Calculations on Ba3CS (C2/m) with r2SCAN meta-GGA (remark: the magnetic order is undecided) yield a total magnetic moment of 0.68 μB per formula unit.